Calculated properties

r2SCAN meta-GGA gives EuCu6P2 (europium copper phosphide) (P4/mmm, #123) an absorption cross section per unit volume of a small sphere in water from 400 to 700 nm of 23 μm²/μm³ and an absorption cross section per unit volume of a small sphere in water from 700 to 1350 nm of 7.4 μm²/μm³.
r2SCAN+rVV10 gives a Rh (111)/β-NaFeO2-type MgSiN2 (100) stack a film–substrate separation of 1.80 Å.
r2SCAN+rVV10 gives NiIn2Te4 (nickel indium telluride) (P1, #1) a logarithmic volume derivative of the magnetic moment of 0.63 and a bulk modulus −V(∂P/∂V) of 31.0 GPa.
r2SCAN+rVV10 predicts that 41.8La2O3·42.6SiO2·15.6ZrO2 glass (remark: a learned potential made the glass) has a vibrational specific heat (harmonic, T = 500 K) of 0.466 J/g·K and a vibrational specific heat (harmonic, T = 600 K) of 0.482 J/g·K.
r2SCAN meta-GGA predicts that La2CrPt3As4 (lanthanum chromium platinum arsenide) (P-4m2, #115) has a net magnetization of 0.00 μB per atom.
r2SCAN+U gives Sr2CoUO6 (P21/c) a C44 of 62.9 GPa, a C55 of 51.8 GPa, a C66 of 42.8 GPa, a C15 of -0.3 GPa, a C25 of 0.9 GPa and a C35 of -0.1 GPa.
r2SCAN+rVV10 predicts that the (101) surface of Y2GaAs (Cmcm) has a work function Φ of 3.65 eV.
r2SCAN meta-GGA predicts that TbRh3C (terbium rhodium carbide) (Pm-3m, #221) has a compression modulus of 214 GPa.
r2SCAN+rVV10 gives cesium neptunyl(VI) tetrachloride (C2/m, #12) a ΔHf of -2.49 eV per atom. In the lab, it shows a formation enthalpy of -2056.1 kJ/mol (298.15 K).
r2SCAN+rVV10 predicts that RhTeI (P21/m, #11) has a distance to the convex hull of 7 meV/atom, an E_coh of 3.68 eV per atom, a crystal density of 7.11 g cm⁻³ and a ΔHf (incl. SOC) of -0.405 eV per atom.
r2SCAN meta-GGA predicts that ordered Cd0.25Zn0.75Se (P-43m, #215) has a ΔHf of -0.81 eV per atom.
r2SCAN meta-GGA gives Ti2ScBiBa2O9 (Cmmm, #65) (remark: has imaginary modes; without LO-TO splitting) a highest-frequency Γ mode without LO–TO splitting of 773 cm^-1.
vdW-DF2 predicts that neodymium hexaboride (Pm-3m, #221) (remark: 4f levels left out) has a computed energy gap of 0.00 eV.
r2SCAN with HSE06's shift gives amorphous B52H20C14Si14 at 2.063 g/cm³ (remark: a learned potential made the glass; this method failed a lab check: refractive index) an index of refraction at 633 nm of 3.108.
r2SCAN-L predicts that In3S4 (indium sulfide) (Fd-3m, #227) has a near-Fermi-level density of states (DOS, window half-width ≈ 0.4 eV) of 0.346 states/eV per atom.
r2SCAN+U gives Rb2KCrF6 (Fm-3m) a ΔHf of -3.13 eV per atom.
r2SCAN meta-GGA predicts that ZrPt3 intermetallic (Pm-3m, #221) (same cell size and shape as LaPt3) has a near-Fermi-level density of states (DOS, window half-width ≈ 0.2 eV) of 0.262 states/eV per atom and an average vF of 2.737 10⁵ m/s.
r2SCAN+rVV10 predicts that HfGeSe6 (C2/m, #12) has a conduction-band effective mass of 0.19 m₀.
r2SCAN meta-GGA predicts that SrAu5Al (I-4m2) has an ε1 at 633 nm of -7.6 and an imaginary relative permittivity (2nk) at 633 nm of 20.
HSE06 hybrid DFT predicts that the (210) surface of Ba2MnUO6 (Fm-3m) (ending in O (out of MnUO4) over Ba2O (out of Ba2O2) and MnUO4, from the bulk band edges) has an E_vac − E_VBM of 4.20 eV.
r2SCAN+rVV10 predicts that CsAg3Br6 (cesium silver bromide) (P1, #1) has a plasma energy of 0.53 eV, a square root of the mean-square Fermi velocity of 1.93 ×10⁵ m/s, a ρ0λ product of 382 ×10⁻¹⁶ Ω m², a lowest plasma frequency ωp of 0.28 eV, a maximum plasma frequency of 0.76 eV and a product of bulk resistivity and mean free path (ρ0λ) along the optimal axis of 218 ×10⁻¹⁶ Ω m².
r2SCAN meta-GGA predicts that Pt2Bi intermetallic (C2/m, #12) has a C44 of 21.5 GPa, a C55 of 33.6 GPa, a C66 of 17.6 GPa, a C15 of -20.0 GPa, a C25 of 12.3 GPa and a C35 of -0.9 GPa.
r2SCAN meta-GGA predicts that layered perovskite SRO214 has a ΔHf of -2.35 eV per atom.
r2SCAN meta-GGA predicts that AuK2OH (P21/m, #11) has an avg. Bader charge (K) of 0.82 e, an avg. Bader charge (Au) of -0.79 e, an avg. Bader charge (O) of -1.34 e and an avg. Bader charge (H) of 0.50 e.
r2SCAN+rVV10 gives In5Se6 (C2/m) (remark: metallic, and in good metals electrons carry most of the heat) a B/G of 1.92, a P-wave velocity VP of 3.71 km/s, a vt of 2.06 km/s, an average acoustic velocity of 2.29 km/s, a Debye temperature of 233 K and a κ_min of 0.51 W m-1 K-1.
r2SCAN+rVV10 predicts that GdEuCe3Rb7S12 (P2, #3) has a crystal density of 4.06 g cm⁻³, an energy relative to the most stable decomposition products of 1 meV/atom, an E_coh of 4.54 eV per atom and a total DOS at the Fermi energy of 0.47 per eV per atom.
GFN1-xTB (tight binding) gives Pb5SnTe6 (lead tin telluride) (C2/m, #12) (ε_biax = +2.25% in the (100) plane) a lowest optical phonon frequency at Γ (imaginary shown as negative) of 22.94 cm^-1.
optB88-vdW gives Cu2Sb-type manganese aluminum germanide (+1% strain applied along the [100] axis) a net magnetization of 0.58 μB per atom. As measured, unstrained MnAlGe (Cu2Sb type, P4/nmm) has a saturation moment per atom of 0.567 μB.
r2SCAN meta-GGA gives YRu2 intermetallic (P63/mmc, #194) a computed energy gap of 0.00 eV. In experiments on it, the band gap is 0 eV (C14, a metal, no gap).
PBEsol+U gives pyrochlore neodymium ruthenate a wavenumber of the highest-lying longitudinal polar phonon of 652 cm^-1.
r2SCAN with HSE06 band edges gives the point defect S_O in calcium dioxide (C2/c, #15) (remark: further charges may be stable) an E(+/0) - E_VBM of 1.06 eV and an E_CBM - E(+/0) of 4.11 eV.
r2SCAN meta-GGA gives the (1 0 1) face of FeCoSi2 (iron cobalt silicide) (P21, #4) a specific surface energy of 2.23 J/m^2.